DFT results

[r²SCAN] cubic CoNiTi4 (F-43m) (remark: metallic, and in good metals electrons carry most of the heat): transverse elastic wave velocity v_t = 2.83 km/s, average elastic wave velocity v_m = 3.19 km/s, Debye temperature = 388 K, minimum lattice thermal conductivity = 1.1 W/mK
[BLYP] cubic LiNiScSi (F-43m), +2.4% biaxial strain in the (001) plane, other dimensions held (remark: doubtful: the differences between the cells may be largely numerical noise or rounding): lowest zone-center optical phonon frequency (negative if imaginary) = 168.8 cm-1
[DFT-LDA] rhombohedral SeTe5Zr3 (R3): calculated E_g = 0.00 eV
[r²SCAN] Nb2CrMn (P4/mmm): unscreened plasma energy of the conduction electrons = 5.81 eV, unscreened plasma energy (minimum over polarisation directions) = 5.63 eV, lowest plasmon energy = 11.13 eV, total solar absorptance of an opaque surface = 40 %, T_lum (film thickness 10 nm) = 12 %, spectral width of the hyperbolic regime = 0.00 eV
[r2SCAN+rVV10] orthorhombic IrNbS4 (Pmn21), at 300 K: median heat-carrier MFP = 71 nm, v_median of heat-carrying phonons = 2.8 km/s, median lifetime of heat-carrying phonons = 22 ps
[r²SCAN] tetragonal Ga4PdY2Zn3 (P-4m2): calculated E_g = 0.00 eV
[r²SCAN] tetragonal GaNi5Pt2Si2 (P4/mbm): average volume per atom = 12.1 Å^3/atom
[r²SCAN] tetragonal AlPd6Y (P4/mmm): ε″ (interband, 0.5 eV) = 36, ε″ (interband, 0.75 eV) = 38, ε″ (interband, 1 eV) = 28, ε″ (interband, 1.25 eV) = 27, ε″ (interband, 1.5 eV) = 24, ε″ (interband, 2 eV) = 27
[r2SCAN+U+rVV10 shifted to the HSE06 gap] trigonal Br6CdMn2 (P-31m): refractive index n (λ → ∞) = 1.97, ε_inf = 3.87, refractive index at 589 nm = 2.02, zero-frequency electronic birefringence Δn(0) = 0.042, Δn at 589 nm = 0.047, V_d = 28
[HSE] orthorhombic GeHfPt (Pnma), neutral Ge self-interstitial, 24-atom cell, from the pure elements (remark: doubtful: it includes the strain energy of another functional's geometry): ΔE_f = 5.96 eV
[r²SCAN] tetragonal Co4MgP2 (P42/mnm): net magnetic moment μ = 0.00 μ_B/atom
[HSE] monoclinic AlAs3NaSr2 (C2/m): calculated lowest direct bandgap = 0.62 eV, calculated band-gap energy (incl. SOC) = 0.60 eV, calculated spin-orbit-corrected direct band-gap energy = 0.60 eV
[BLYP] monoclinic FLaLuNSe (C2/m): calculated E_g = 1.51 eV
[r²SCAN] monoclinic Ag2Ga2SSe3 (C2): electron effective mass in a direction tilted 11 degrees from the a axis = 0.13 m0, conduction-band effective mass at 11° from the normal to the (001) plane = 0.14 m0, electron effective mass along the b axis = 0.14 m0
[HSE] tetragonal CuGeLiS4Zn (I-4): average volume per atom = 19.3 Å^3/atom
[r²SCAN] tetragonal AlB2Mo2 (P4/mbm): ε″ (interband, 0.5 eV) = 15, ε″ (interband, 0.75 eV) = 12, ε″ (interband, 1 eV) = 11, ε″ (interband, 1.25 eV) = 9.7, ε″ (interband, 1.5 eV) = 7.4, ε″ (interband, 2 eV) = 15